ScNi (Cmcm, No. 63) by AM05 => unit cell volume 127.6 Å³, number of formula units Z 4